Simulation summary

| Crystal | Space group | Case | Method | Remark | Result | observed |
|---|---|---|---|---|---|---|
| CdSiTeO6 | #149 | - | r²SCAN | - | heat of formation -1.8 eV atom⁻¹ | - |
| ScSbSe | P4/nmm | - | WC | doubtful: it includes the strain energy of another functional's geometry | heat of formation -1.1 eV atom⁻¹ | - |
| CuAu4Zn2Sn | #166 | - | r²SCAN | - | real part of the dielectric function at 633 nm -22; Im(ε) at 633 nm 11 | - |
| TbCrO4 | I4122 | - | r2SCAN+U | - | mean on-site force constant Φ_ii of Tb 207 N/m; mean on-site force constant Φ_ii of Cr 733 N/m; mean on-site force constant Φ_ii of O 232 N/m | - |
| α-bismuth stannate | #9 | - | HSE | - | computed direct gap E_g^dir 3.78 eV; computed band gap including spin-orbit coupling 3.35 eV; computed SOC-corrected minimum direct gap 3.37 eV | Bi2Sn2O7 (phase not stated): optical gap 2.75 eV (Tauc plot, hydrothermal powder, UV-vis diffuse reflectance) |
| C6H16Cl2N2Pd | Cc | - | r2SCAN+rVV10 | - | elastic shear modulus 6.7 GPa; elastic modulus 17.4 GPa; Poisson ratio 0.29; crystallographic density D_x 1.96 g/cm³; bulk modulus (K) 13.8 GPa; universal elastic anisotropy index 1.4 | - |
| Ba3In2O5Te | #123 | conduction-band electrons | HSE06+SOC | - | maximum power factor divided by relaxation time at room temperature 1.9 ×10¹⁰ W/(m K² s); maximum power factor divided by relaxation time at 600 K 5.3 ×10¹⁰ W/(m K² s); maximum power factor divided by relaxation time at 900 K 9.5 ×10¹⁰ W/(m K² s) | - |
| Ti5Nb2Mo5 | #12 | - | r²SCAN | - | V/N 16 Å³ per atom | - |
| LiCl·H2O | #63 | - | r²SCAN | - | lattice vibrational free energy at 50 K 154 meV/atom; lattice vibrational free energy at 100 K 152 meV/atom; lattice vibrational free energy at 200 K 142 meV/atom; lattice vibrational free energy at 298 K 126 meV/atom; lattice vibrational free energy at 600 K 46 meV/atom; lattice vibrational free energy at 1000 K -106 meV/atom | - |
| Gd3MnAlS7 | #173 | - | r²SCAN | - | electron band mass 5.90 m_e | - |
| TbCo2Ge2 | #139 | - | r²SCAN | - | highest spin magnetic moment μ_spin in any atom-centred sphere with 4f moments left out 0.93 Bohr magnetons | - |
| KLiInBr3 | #11 | - | r2SCAN+rVV10 | - | electron effective mass along [010] 0.87 m_e; electron effective mass along a 3.1 m_e; conduction-band effective mass normal to the (001) plane 4.7 m_e | - |